Computed values

compound, space group, system, method, remark, result, experimental value
monoclinic C11H14BrKN4O2Pt, "C2/m, No. 12", -, r2SCAN+rVV10, -, CBM effective mass 3.80 m₀, -
double perovskite strontium aluminum tantalate, "Fm-3m, No. 225", at 8 gigapascals, DFT (PBEsol), -, theoretical bandgap 3.63 eV, -
Sc3Mg2Al, P-3m1, -, DFT (r2SCAN), -, mean Bader effective charge Q_B of Sc 1.11 e; mean Bader effective charge Q_B of Al -3.11 e, -
KAgAl2Br8, P-3, -, r2SCAN+rVV10, -, 3p orbital population per K atom (occupied states) 6.0; VBM-referenced center of mass of the occupied K 3p partial DOS -13.02 eV; 4d orbital population per Ag atom (occupied states) 9.9; VBM-referenced center of mass of the occupied Ag 4d partial DOS -1.82 eV; 3p orbital population per Al atom (occupied states) 1.6; 4p orbital population per Br atom (occupied states) 5.4, -
trigonal Fr3H2I, "P-3m1, No. 164", -, r2SCAN+rVV10, -, theoretical bandgap 2.61 eV, -
BaIn2F8, C2/m, -, DFT (r2SCAN), -, E_hull 0.0 meV/atom; crystal binding energy relative to isolated atoms 4.48 eV per atom; crystallographic density D_x 6.07 g/cm3, -
cubic Fe3O12Sr4Zn, "Im-3m, No. 229", -, r2SCAN+U, -, average Bader volume of Sr 15.2 Å3; average Bader volume of Zn 7.7 Å3; average Bader volume of Fe 6.4 Å3; average Bader volume of O 11.8 Å3, -
rhombohedral Hf3S8Zr, "R-3m, No. 166", uniaxial [1-100] strain of +1.2%, HSE06+D3, -, CBM effective mass 0.49 m₀, -
hexagonal AlN3Nb2, "P63/mmc, No. 194", -, DFT (r2SCAN), -, crystallographic density D_x 7.10 g/cm3; signed distance to the hull of all other phases (positive above) 59 meV/atom; crystal binding energy relative to isolated atoms 6.51 eV per atom; D(E_F) 0.02 per eV per atom, -
rock-salt barium oxide, "Fm-3m, No. 225", -, DFT (r2SCAN), -, ω_max 404 1/cm; maximum longitudinal phonon frequency at the Gamma point 404 1/cm; average phonon frequency 159 1/cm; first-moment Debye temperature 304 K; width of the widest forbidden frequency range between phonon bands 0 1/cm; zero-point vibrational energy (ZPVE) 29.5 meV/atom, "zone-centre LO phonon 13.02 THz (rock salt, 300 K, inelastic neutron scattering), Debye temperature 291 K (NaCl structure, from elastic constants, from measured elastic constants)"
pseudocubic P4Si3, "P-43m, No. 215", phosphorus interstitial, r2SCAN with HSE06 band edges, further charges may be stable, number of unpaired electrons (q = +3) 0.00; number of unpaired electrons (q = +2) 1; number of unpaired electrons (q = +1) 0.00; number of unpaired electrons (q = -1) 0.00, -
monoclinic Ga3N2Y7, "P2/m, No. 10", "indium atom occupying a gallium lattice site (12-fold site), 1 out of 6", DFT (PBEsol), -, density of states N(E) averaged over approximately E_F ± 0.4 eV 0.473 states/eV per atom, -
TiVSb, Pmmn, -, DFT (r2SCAN), -, reflectivity for light of wavelength 450 nm 53 %; reflectivity for light of wavelength 550 nm 51 %; reflectivity for light of wavelength 633 nm 53 %; reflectivity for light of wavelength 650 nm 54 %, -
grossular (Al2Ca3O12Si3), -, -, MS2, -, formation enthalpy -3.12 eV per atom, "formation enthalpy -6632.9 kJ/mol (grossular, 298 K, assessed for consistency with phase equilibria)"
ZnGaAl2SiN5, P21, -, hybrid DFT (HSE06), -, net magnetic moment μ 0.00 μB per atom, -
orthorhombic CoFePd2, "Pmmm, No. 47", -, DFT (r2SCAN), -, density of states N(E) averaged over approximately E_F ± 0.2 eV 0.666 states/eV per atom; mean Fermi velocity ⟨v_F⟩ 4.158 10⁵ m/s; degree of spin polarisation around E_F -62.10 %; maximum site-projected spin moment 3.223 μB, -
tetragonal Mn5SiV4, "P4/mmm, No. 123", -, DFT (r2SCAN), -, Fermi-level density of states 0.38 per eV per atom, -
orthorhombic AuLa2ScTe5, "Cmc21, No. 36", -, r2SCAN+rVV10, -, E_hull 37 meV/atom; crystal binding energy relative to isolated atoms 4.66 eV per atom; crystallographic density D_x 7.18 g/cm3; formation energy with SOC -1.433 eV per atom, -
monoclinic MnO16P4Sn3, "Pm, No. 6", -, r2SCAN+U, -, crystallographic density D_x 4.19 g/cm3, -
Tl3U2VS6, C2/m, -, DFT (r2SCAN), -, absolute local spin moment on U including SOC 2.11 μB; absolute local spin moment on V including SOC 2.39 μB; total spin magnetic moment with spin-orbit coupling 7.72 μB per formula unit, -
spinel Co2S4Zn, -, -, DFT (r2SCAN), -, net magnetic moment μ 0.00 μB per atom, -
orthorhombic Al2O4Sn, "Ama2, No. 40", fluorine interstitial, the study of a defect in DD-RSH-CAM (with r2SCAN's lattice and size correction), -, "donor level below the CBM (DD-RSH-CAM) 3.38 eV; DD-RSH-CAM acceptor ionisation energy of the defect, measured from the valence band edge 2.46 eV; DD-RSH-CAM energy separation between the deepest defect level and the nearer of the VBM and CBM 2.46 eV", -
Ti2WAl, Fm-3m, "(110) surface, 11.1 Å film", DFT (r2SCAN), -, surface energy σ 2.37 J/m2, -
tetragonal HgI2(001)/cubic GaAs(110) interface, -, -, r2SCAN+rVV10, -, ideal work of separation 0.182 J/m2; shortest interatomic distance across the interface 3.62 Å; potential step due to the interface dipole -0.0587 eV, -